Computed values

We ran r²SCAN+rVV10 on a cubic ScSb (100)/cubic ZnS (110) junction and found that its minimum distance across the interface d$_{min}$ is 2.62 Å and its interfacial dipole is -0.372 eV.

We ran r²SCAN+rVV10 on a tetragonal InBi (001)/tetragonal Ba$_{4}$As$_{2}$O (101) junction and found that its minimum distance across the interface d$_{min}$ is 2.85 Å and its interfacial dipole is 2.35 eV.

We ran r²SCAN+rVV10 on a rutile IrO$_{2}$ (110)/tetragonal HgCdTe$_{2}$ (001) [zincblende (100)] junction and found that its minimum distance across the interface d$_{min}$ is 2.02 Å and its interfacial dipole is 1.53 eV.

We ran r²SCAN+rVV10 on a B2 YAg (110)/TiO$_{2}$ (101) [I4$_{1}$/amd] junction and found that its minimum distance across the interface d$_{min}$ is 2.14 Å and its interfacial dipole is -1.62 eV.

When a rhombohedral Ti$_{5}$Al$_{2}$C$_{3}$ (0001)/orthorhombic BaCu$_{2}$Se$_{2}$ (100) junction is calculated with r²SCAN+rVV10, the minimum distance across the interface d$_{min}$ is 2.49 Å and the interfacial dipole is 0.17 eV.

When I4/mmm TiAl3(112) on Pnnm PtO2(010) is calculated with r²SCAN+rVV10, the minimum distance across the interface d$_{min}$ is 1.80 Å and the interfacial dipole is -3.08 eV.